Cu₂PbSrO₂S₂ (P3m1)
functional: PBEsol+DMFT
maximum PM-phase persistent d-shell moment: 0.082 Bohr magnetons
maximum equal-time d-shell moment: 0.640 Bohr magnetons
quasiparticle mass enhancement 1/Z: 1.093